Calculated properties

With SG4, we obtain for Ga3AlP2Bi2 (R3m) a conventional cell volume (hexagonal axes) of 610.6 Å³, a number of atoms in the cell of 24 and a volume per atom of 25.44 Å³.
Calculations on AgMgP (P4/nmm) with r²SCAN yield a conventional cell volume of 105.9 Å³ and a number of atoms in the cell of 6.
With PBEsol, we obtain for AgFeBr2I2 (C2) a conventional cell volume (Z = 2) of 407.8 Å³.
With r²SCAN, we obtain for LaB2C2 (P4/mbm) a conventional cell volume (Z = 2) of 116.2 Å³.